We ran r2SCAN on Ca5MnS6 [C2/m] (T/K = 300) and found that its median mean free path of heat carriers is 12 nm, its κ-weighted median phonon speed is 3.2 km/s and its median lifetime of heat-carrying phonons is 4.4 ps.